Calculated properties

We ran HSE06 on an O atom occupying a P lattice site (OP) in Sr$_{3}$AlP$_{3}$ in Cmce, #64 (8f site at (0, 0.21, 0.4)) (remark: further charges may be stable) and found that its E(+/−) - E$_{VBM}$ is 1.76 eV and its E$_{CBM}$ - E(+/−) is 0.04 eV.
We ran r2SCAN+rVV10 with HSE06 band edges on Li at an interstitial site ($\mathrm{Li_{i}}$) in CsOH·3H$_{2}$O in P2$_{1}$/c, #14 (remark: further charges may be stable) and found that its E(+/0) - E$_{VBM}$ is 6.27 eV and its E$_{CBM}$ - E(+/0) is 0.24 eV.
We ran r2SCAN with HSE06 band edges on a Tb-on-Sn antisite defect in CuS7SnTb3 in P63 (remark: further charges may be stable; 4f levels left out) and found that its E(0/−) - E$_{VBM}$ is 0.40 eV and its E$_{CBM}$ - E(0/−) is 2.17 eV.
When a C-on-S antisite (CS) in Al$_{2}$CS in I$\bar{4}$2d, #122 is calculated with r2SCAN with HSE06 band edges (remark: further charges may be stable), the E(−/2−) - E$_{VBM}$ is 1.61 eV and the E$_{CBM}$ - E(−/2−) is 0.92 eV.
We ran DD-RSH-CAM on interstitial H in Sr4As2O in I4/mmm and found that its E(+/−) - E$_{VBM}$ is 1.12 eV and its E$_{CBM}$ - E(+/−) is 0.95 eV.
We ran HSE06 on a vacancy–Y defect pair (VAl–YAl) in corundum (aluminium oxide) (remark: Y_Al–v_Al can rearrange into a lower defect) and found that its E(0/−) - E$_{VBM}$ is 1.36 eV, its E$_{CBM}$ - E(0/−) is 6.75 eV, its E(−/3−) - E$_{VBM}$ is 1.97 eV and its E$_{CBM}$ - E(−/3−) is 6.14 eV.
We ran r2SCAN+rVV10 with HSE06 band edges on a Cl atom occupying a S lattice site (ClS) in Cs$_{2}$Ni$_{3}$S$_{4}$ in P6$_{3}$/mmc, #194 (4e Wyckoff site, (x, y, z) = (0, 0, 0.15)) (remark: further charges may be stable) and found that its E(+/0) - E$_{VBM}$ is 1.05 eV, its E$_{CBM}$ - E(+/0) is 1.33 eV, its E(0/−) - E$_{VBM}$ is 1.59 eV and its E$_{CBM}$ - E(0/−) is 0.79 eV.
When the Ga vacancy (VGa) in chalcopyrite Ga$_{2}$AsP in I$\bar{4}$2d, #122 is calculated with r2SCAN with HSE06 band edges (remark: further charges may be stable), the E(+/−) - E$_{VBM}$ is 0.58 eV, the E$_{CBM}$ - E(+/−) is 1.48 eV, the E(−/2−) - E$_{VBM}$ is 0.72 eV, the E$_{CBM}$ - E(−/2−) is 1.33 eV, the E(2−/3−) - E$_{VBM}$ is 0.94 eV and the E$_{CBM}$ - E(2−/3−) is 1.12 eV.
When a vacancy–Zn defect pair (VGa–ZnGa) in zinc-blende gallium(III) phosphide is calculated with r²SCAN (remark: Zn_Ga–v_Ga(0) can rearrange into a lower defect; the host may rearrange around Zn_Ga–v_Ga(0); Zn_Ga–v_Ga(-1) can rearrange into a lower defect; the host may rearrange around Zn_Ga–v_Ga(-1); Zn_Ga–v_Ga can rearrange into a lower defect), the E(0/−) - E$_{VBM}$ is 0.33 eV.
We ran HSE06 on a Gd atom occupying a Zr site (GdZr) in a-ZrO$_{2}$ (avg. over sites) (remark: this method failed its lab check; a learned potential made the glass) and found that its E(0/−) - E$_{VBM}$ is 1.03 eV and its E$_{CBM}$ - E(0/−) is 4.18 eV.
When the Se vacancy (VSe) in Zr$_{3}$Sn$_{2}$Se$_{8}$ in C2/m, #12 (site multiplicity 4, Wyckoff letter i, coordinates 0.38, 0, 0.56) is calculated with r2SCAN+rVV10 with HSE06 band edges (remark: further charges may be stable), the E(2+/+) - E$_{VBM}$ is 0.89 eV, the E$_{CBM}$ - E(2+/+) is 0.01 eV, the E(+/0) - E$_{VBM}$ is 0.90 eV and the E$_{CBM}$ - E(+/0) is 0.00 eV.
When Zr on La's site in LaPS4 in I41/acd (site 8a at 0 0.25 0.38) is calculated with r2SCAN+rVV10 with HSE06 band edges, the E(+/0) - E$_{VBM}$ is 2.40 eV, the E$_{CBM}$ - E(+/0) is 1.13 eV, the E(0/−) - E$_{VBM}$ is 2.71 eV, the E$_{CBM}$ - E(0/−) is 0.82 eV, the E(−/3−) - E$_{VBM}$ is 3.20 eV and the E$_{CBM}$ - E(−/3−) is 0.34 eV.
When Si on As's site in Na3Cd2AsO6 in C2/m is calculated with r2SCAN with HSE06 band edges (remark: further charges may be stable), the E(0/−) - E$_{VBM}$ is 1.42 eV and the E$_{CBM}$ - E(0/−) is 1.55 eV.
We ran r2SCAN+rVV10 with HSE06 band edges on Cu vacancy in AgCuInGaTe4 in I-4 and found that its E(0/−) - E$_{VBM}$ is 0.03 eV and its E$_{CBM}$ - E(0/−) is 1.08 eV.
When Bi vacancy in Bi2GeO5 in Cmc21 is calculated with HSE06 (remark: further charges may be stable), the E(3+/2+) - E$_{VBM}$ is 0.50 eV, the E$_{CBM}$ - E(3+/2+) is 3.29 eV, the E(2+/+) - E$_{VBM}$ is 0.77 eV, the E$_{CBM}$ - E(2+/+) is 3.02 eV, the E(+/3−) - E$_{VBM}$ is 1.33 eV and the E$_{CBM}$ - E(+/3−) is 2.46 eV.
When a N atom occupying a Se lattice site (NSe) in MgZnTeSe in R3m, #160 is calculated with DD-RSH-CAM, the E(0/−) - E$_{VBM}$ is 0.11 eV and the E$_{CBM}$ - E(0/−) is 3.01 eV.
We ran DD-RSH-CAM on an Al atom occupying a Si lattice site (AlSi) in defect zinc-blende Si$_{3}$P$_{4}$ and found that its E(0/−) - E$_{VBM}$ is 0.04 eV and its E$_{CBM}$ - E(0/−) is 0.88 eV.
When a Be atom occupying a B lattice site (BeB) in Sr$_{2}$BN$_{2}$F in Pnma, #62 is calculated with HSE06, the E(0/−) - E$_{VBM}$ is 0.95 eV and the E$_{CBM}$ - E(0/−) is 2.79 eV.
When interstitial Ge in GeSi2O6 in C2/c is calculated with r2SCAN with HSE06 band edges (remark: further charges may be stable), the E(2+/0) - E$_{VBM}$ is 2.90 eV and the E$_{CBM}$ - E(2+/0) is 3.73 eV.
When a N atom occupying a S lattice site (NS) in YPSe$_{3}$S in P$\bar{1}$, #2 is calculated with HSE06 (remark: further charges may be stable), the E(+/−) - E$_{VBM}$ is 0.68 eV and the E$_{CBM}$ - E(+/−) is 1.47 eV.
When a Si-on-Hf antisite defect in HfO9Si3Sr in P-6c2 is calculated with r2SCAN with HSE06 band edges, the E(+/0) - E$_{VBM}$ is 1.19 eV and the E$_{CBM}$ - E(+/0) is 5.36 eV.
We ran r2SCAN with HSE06 band edges on Al on Zn's site in Cu2ZnSnSe3S in P1 and found that its E(+/0) - E$_{VBM}$ is 0.90 eV and its E$_{CBM}$ - E(+/0) is 0.01 eV.
We ran DD-RSH-CAM on H vacancy in C8H14ClGaN6S2 in P-1 (site 2i at 0.22 0.23 0.76) and found that its E(+/0) - E$_{VBM}$ is 0.35 eV, its E$_{CBM}$ - E(+/0) is 3.18 eV, its E(0/−) - E$_{VBM}$ is 2.73 eV and its E$_{CBM}$ - E(0/−) is 0.80 eV.
We ran r2SCAN+rVV10 with HSE06 band edges on the Sb vacancy (VSb) in CdAl$_{4}$Sb$_{4}$S in R3m, #160 (position 3a, x/a = 0, y/b = 0, z/c = 0.95) (remark: further charges may be stable) and found that its E(+/−) - E$_{VBM}$ is 0.55 eV and its E$_{CBM}$ - E(+/−) is 0.79 eV.
We ran r2SCAN+rVV10 with HSE06 band edges on the Se vacancy (VSe) in Ba$_{5}$Se$_{4}$S in Immm, #71 (on the 4j site with fractional coordinates 0.5, 0, 0.3) (remark: further charges may be stable) and found that its E(2+/+) - E$_{VBM}$ is 1.55 eV, its E$_{CBM}$ - E(2+/+) is 1.29 eV, its E(+/0) - E$_{VBM}$ is 2.77 eV and its E$_{CBM}$ - E(+/0) is 0.07 eV.
When the P vacancy (VP) in ZnSnP$_{14}$ in Pnma, #62 (8d: 0.14, 0.05, 0.12) is calculated with HSE06 (remark: further charges may be stable), the E(+/−) - E$_{VBM}$ is 1.07 eV and the E$_{CBM}$ - E(+/−) is 0.82 eV.
We ran r²SCAN on a Nb–N defect pair (NbHf–NO) in m-hafnium dioxide and found that its E(3+/0) - E$_{VBM}$ is 0.57 eV, its E(0/−) - E$_{VBM}$ is 3.69 eV and its E(−/2−) - E$_{VBM}$ is 4.13 eV.
When S on N's site next to a vacancy of N in BN in F-43m is calculated with HSE06 (remark: S_N–v_N can rearrange into a lower defect), the E(2+/+) - E$_{VBM}$ is 3.29 eV and the E$_{CBM}$ - E(2+/+) is 2.50 eV.
We ran r2SCAN+rVV10 with HSE06 band edges on the Ag self-interstitial ($\mathrm{Ag_{i}}$) in YAgTe$_{2}$ in P$\bar{4}$2$_{1}$m, #113 and found that its E(+/0) - E$_{VBM}$ is 1.43 eV and its E$_{CBM}$ - E(+/0) is 0.02 eV.
We ran r2SCAN with HSE06 band edges on the O vacancy (VO) in Sr$_{2}$TiO$_{3}$F$_{2}$ in P4/nmm, #129 (4f position, fractional coordinates 0.75, 0.25, 0.29) (remark: further charges may be stable) and found that its E(2+/+) - E$_{VBM}$ is 2.48 eV, its E$_{CBM}$ - E(2+/+) is 1.48 eV, its E(+/0) - E$_{VBM}$ is 3.21 eV and its E$_{CBM}$ - E(+/0) is 0.75 eV.
When a Li atom occupying a Sr lattice site (LiSr) in SrAl$_{2}$GeO$_{6}$ in C2/c, #15 is calculated with r2SCAN with HSE06 band edges (remark: further charges may be stable), the E(0/−) - E$_{VBM}$ is 1.49 eV and the E$_{CBM}$ - E(0/−) is 4.12 eV.
When a Si atom occupying a Sb lattice site (SiSb) in double perovskite Sr$_{2}$ScSbO$_{6}$ in P2$_{1}$/c, #14 is calculated with HSE06, the E(0/−) - E$_{VBM}$ is 1.10 eV and the E$_{CBM}$ - E(0/−) is 4.60 eV.